With AMSET without the carriers' screening of phonons (r2SCAN's bands fitted to HSE06's, with spin-orbit coupling), we obtain for Cu2InAlSe2S2 (P1) an n-type carrier mobility at 600 K computed with AMSET of 149 cm²/(V s), a maximum n-type power factor at 600 K (AMSET) of 6.1 μW/(cm K²), a S (AMSET, n_e = 10¹⁹ cm⁻³, T = 600 K) of -186 μV K⁻¹, a peak n-type ZT at 600 K with an assumed lattice thermal conductivity of 0.30, an electron drift mobility along the second-best axis at T = 600 K from AMSET of 154 cm²/(V s) and an electron POP scattering rate at 600 K (undoped crystal) of 53.9 per ps.